Calculated properties

Calculations on Mg2ZnS3 in Cc with Boltzmann equation in the hybrid HSE06 yield a lattice thermal conductivity anisotropy ratio κ_max/κ_min at 300 K (BTE, HSE06) of 1.20, a lattice contribution to the thermal conductivity at 300 K, minimized over direction (Boltzmann equation, HSE06 hybrid functional) of 11.61 W m-1 K-1, a mean ratio of phonon linewidth to phonon frequency at 300 K from the Boltzmann equation with HSE06 force constants of 0.86 %, a HSE06-BTE ⟨κl⟩ at 300 K of 12.80 W m-1 K-1 and an orientation-averaged phonon thermal conductivity at 300 K for a crystallite size of 20 nm, calculated with the HSE06 hybrid functional of 3.38 W m-1 K-1. Calculations on SrGd2Se4 in I-42d with Boltzmann equation in the hybrid HSE06 (remark: without scattering by spins) yield a lattice thermal conductivity anisotropy ratio κ_max/κ_min at 300 K (BTE, HSE06) of 1.09, a phonon thermal conductivity κph at 300 K in the direction of poorest heat conduction, calculated with HSE06 of 0.82 W m-1 K-1 and a HSE06-BTE ⟨κl⟩ at 300 K of 0.86 W m-1 K-1.